Calculated properties

Q: What does r2SCAN meta-GGA give for RaMoO4 (space group I41/a)?
A: The hole effective mass in the ab plane is 4.0 mₑ and the c-axis hole effective mass is 11 mₑ.